Q: What does vdW-DF3-opt2 give for TlSbO3 in R-3?
A: The formation energy per atom is -1.34 eV per atom.

Q: What does r2SCAN give for YRh2Si2 in I4/mmm?
A: The L* value is 79, the a* coordinate in CIELAB color space is -5, the yellowness (b*) is 14 and the CIE 1976 a,b chroma is 15.

Task: estimate the r2SCAN result for a (100) slab of forsterite (Mg2SiO4) in Pnma.
Answer: surface formation energy 1.20 J/m²

Q: What does r2SCAN give for CaSiN2 in Pbca (at 300 K)?
A: The median MFP of heat-carrying phonons is 31 nm, the median heat-carrier speed is 4.4 km/s and the median relaxation time of heat-carrying phonons is 6.2 ps.

Q: What does r2SCAN give for Fe5MoTi6 in Immm?
A: The local magnetic moment on Mo is 0.38 Bohr magnetons.

Task: estimate the r2SCAN result for the (100) surface of ScAlO3 perovskite in Pnma (10.4 Å film).
Answer: surface electron affinity (EA) 2.93 eV

Task: estimate the r2SCAN result for NbLa3O7 in Cmcm.
Answer: convex hull distance ΔE_hull 0.0 meV atom⁻¹, cohesive energy 7.04 eV per atom and density 6.27 g/cm^3

Q: What does WC give for SrLiAs in P63/mmc?
A: The theoretical band gap Eg is 1.06 eV.

Q: What does r2SCAN give for TaTi3 in Pmm2?
A: The net μ_spin (SOC) is 0.26 μB per formula unit.

Task: estimate the r2SCAN+U and HSE06 result for Sr3Cr2HfO9 in C2.
Answer: highest polar LO phonon frequency 850 cm-1

Q: What does r2SCAN give for La2C2F in C2/c?
A: The average net Bader charge per La atom is 1.68 e, the average net Bader charge per C atom is -1.24 e and the average net Bader charge per F atom is -0.89 e.

Task: estimate the r2SCAN result for PtBiSe in P213.
Answer: electric field gradient Vzz at Bi 71.0 ×10²¹ V/m², Bi-site field-gradient asymmetry parameter 0.00, modulus of the bismuth nuclear quadrupole coupling e²Qq/h 724 MHz, highest nuclear quadrupole resonance frequency of bismuth 121 MHz, electric field gradient Vzz at Se -3.54 ×10²¹ V/m² and Se-site field-gradient asymmetry parameter 0.00

Q: What does HSE06 give for BaZn2P2O8 in P21/c?
A: The theoretical band gap Eg is 6.06 eV.

Q: What does LDA give for Sr2Pt3LiAs4 in P-4m2 (on the lattice of Sr2Pt3LiSb4) (remark: doubtful)?
A: The N(E) within ~0.2 eV of EF is 0.381 states/eV per atom.

Q: What does r2SCAN+rVV10 give for Cs2Y2US6 in C2/m?
A: The electron mass parallel to the a-axis is 17 mₑ and the electron effective mass along b is 29 mₑ.

Q: What does r2SCAN give for In3Pt12Sb in P4/mmm?
A: The 5s orbital population per Sb atom (occupied states) is 1.7, the mean energy of the filled antimony 5s states measured from the Fermi level is -10.15 eV, the 5p orbital population per Sb atom (occupied states) is 2.9 and the mean energy of the filled antimony 5p states measured from the Fermi level is -5.92 eV.

Q: What does r2SCAN+rVV10 give for Ni8Mo in I4/mmm?
A: The shear modulus μ is 101 GPa and the elastic modulus is 267 GPa.

Q: What does r2SCAN give for Ni3Ti-type Pt3Ti?
A: The density of states at the Fermi level is 0.24 per eV per atom.

Task: estimate the r2SCAN result for VMgKO4 in R-3.
Answer: convex hull distance ΔE_hull 0.0 meV atom⁻¹, cohesive energy 5.36 eV per atom and density 2.79 g/cm^3

Q: What does r2SCAN give for BiPd2Sb in Pbcm?
A: The 4d orbital population per Pd atom (occupied states) is 9.3, the mean energy of the filled palladium 4d states measured from the Fermi level is -3.37 eV, the 6s orbital population per Bi atom (occupied states) is 1.8, the mean energy of the filled bismuth 6s states measured from the Fermi level is -11.06 eV, the 6p orbital population per Bi atom (occupied states) is 3.1 and the mean energy of the filled bismuth 6p states measured from the Fermi level is -3.27 eV.

Q: What does r2SCAN give for Al5Ca3Ba2Si5 in P-6m2 (remark: metallic, and in good metals electrons carry most of the heat)?
A: The K/μ is 1.34, the longitudinal wave velocity is 6.04 km/s, the vt is 3.69 km/s, the Debye sound velocity vD is 4.08 km/s, the Debye temp. is 419 K and the lower limit of lattice thermal conductivity is 0.89 W/m·K.

Task: estimate the PBEsol result for Al2In3N3As2 in R3m (at 1.5 GPa) (remark: without LO-TO splitting).
Answer: top zone-centre optical mode 662 cm-1

Task: estimate the r2SCAN result for Al2Pt3La in P6/mmm.
Answer: worst-axis ρ0λ 26.8 ×10⁻¹⁶ Ω m²

Task: estimate the r2SCAN result for PtPdSr2O6 in R-3.
Answer: electron eff. mass (ab plane) 1.9 mₑ and effective mass of electrons along the crystallographic c axis 2.9 mₑ